Computed values

formula & case & measured & theory & theoretical widest band gap in the vicinity of the Fermi level [eV] & theoretical energy of the lowest unoccupied state relative to the highest occupied state [eV] & total spin magnetic moment of the cell [μB] & largest single-site spin moment (m$_{max}$) [μB] \\
\hline
wurtz-stannite CdCu$_{2}$S$_{4}$Si & Si-site Nb, 1/4 substitution & undoped CdCu2S4Si (orthorhombic, Pmn21): band gap = 2.45 eV & hybrid DFT (HSE06) & 1.275 & 1.275 & 1 & 0.631 \\